NbWReS6 (P21/m), scheme: MBD-FI, parts: layers by HSE06 without dispersion (on r²SCAN's structures) -> HSE06 exfoliation energy without dispersion correction -0.4 meV Å⁻²